| Formula | Space group | Theory | Remark | Result |
|---|---|---|---|---|
| K3CaIrO6 | R-3c | r2SCAN meta-GGA | - | energy above hull 26 meV/atom; cohesive energy 4.26 eV/atom; states at Fermi level 0.64 per eV per atom; unenhanced Sommerfeld coefficient 16.6 mJ/(mol K²); density 4.18 g/cm³; formation energy with spin-orbit coupling -1.653 eV/atom |
| Ga4Al2O9 | P-3c1 | r2SCAN meta-GGA | - | isochoric heat capacity (50 K) 16 J/(mol K); isochoric heat capacity (100 K) 74 J/(mol K); isochoric heat capacity (200 K) 192 J/(mol K); isochoric heat capacity (298 K) 262 J/(mol K); isochoric heat capacity (600 K) 339 J/(mol K); isochoric heat capacity (1000 K) 362 J/(mol K) |
| Ag2Zn2Ga5 | P-1 | r2SCAN meta-GGA | - | energy above hull 89 meV/atom; cohesive energy 2.48 eV/atom; states at Fermi level 0.26 per eV per atom; unenhanced Sommerfeld coefficient 5.49 mJ/(mol K²); density 7.41 g/cm³ |
| CsCl-type RhAl | - | r2SCAN meta-GGA | - | heat capacity at constant pressure at 300 K 45.4 J/(mol K); specific heat at 300 K 0.350 J/(g K); electrons part of heat capacity 0.4 J/(mol K) |
| co-substituted Ag3Sn (Pd on 4/18 Ag sites, Sb on 1/6 Sn sites) | - | r2SCAN meta-GGA | it fails the test of stability | volume change on forming from the elements -7.01 %; heat of formation -0.135 eV/atom; energy above competing phases 0.062 eV/atom |
| LaAu2ZnGa2 | P-3m1 | r2SCAN meta-GGA | - | energy above hull 92 meV/atom; cohesive energy 3.56 eV/atom; states at Fermi level 0.45 per eV per atom; unenhanced Sommerfeld coefficient 6.30 mJ/(mol K²); density 10.19 g/cm³; formation energy with spin-orbit coupling -0.586 eV/atom |
| Ba2PtInO6 | Fm-3m | r2SCAN meta-GGA | - | energy above hull 8 meV/atom; cohesive energy 4.85 eV/atom; states at Fermi level 0.51 per eV per atom; unenhanced Sommerfeld coefficient 12.0 mJ/(mol K²); density 8.08 g/cm³; formation energy with spin-orbit coupling -1.956 eV/atom |
| MoPtSe3Te | Cm | PBEsol+DMFT | - | electronic heat capacity coefficient γ 12.540 mJ/(mol K²) |